{"compound": "trigonal CsNaNbF6", "space_group": "#163", "method": "r2SCAN", "conventional cell volume [Å³]": 371.3, "number of formula units Z": 2}
{"compound": "trigonal Sc7Sb3Te6", "space_group": "#162", "method": "r²SCAN+rVV10", "cell volume V [Å³]": 447.0, "number of atoms in the cell": 16}